formula & space group & method & remark & activation barrier E$_{a}$ for dissociating gaseous CH$_{4}$ on the surface, calculated with the RPBE functional [eV] & RPBE transition-state energy for CH$_{4}$ dissociation [eV] \\
\hline
tetragonal Sr$_{3}$SiO$_{5}$(112) slab & I4/mcm, tetragonal & RPBE & on (112), C next to Sr, H to O and Sr & 0.509 & 0.51 \\